Computed values

r2SCAN+rVV10 gives orthorhombic Ag2PdO2 (Immm) a calculated E_gap of 0.28 eV.